DFT results

- ZnBa2P2 (Ibam, no. 72): DFT (r2SCAN) conventional cell volume 573.8 Å³, number of atoms in the cell 20
- Ba2AsTaO6 (Fm-3m, no. 225): DFT (PBEsol) conventional cell volume (Z = 4) 561.9 Å³
- TiRh2Al5 (Cm): hybrid DFT (HSE06) unit-cell volume 236.9 Å³, number of atoms in the cell 16
- Zn2PaBr8 (C2/m): r2SCAN+rVV10 volume of the conventional unit cell 796.0 Å³, number of formula units Z 2
- Zr3ScO3 (Pm-3m, no. 221): DFT (r2SCAN) cell volume V (Z = 1) 93.10 Å³
- TlPSe2S (Immm, no. 71): r2SCAN+rVV10 cell volume V 525.6 Å³, number of atoms in the cell 20, volume per atom 26.28 Å³
- Al6NiCu4Co (P2/m, no. 10): SG4 unit-cell volume 148.7 Å³, number of atoms in the cell 12
- AlNi6Hf (P4/mmm, no. 123): DFT (PBEsol) unit-cell volume 93.30 Å³, number of formula units Z 1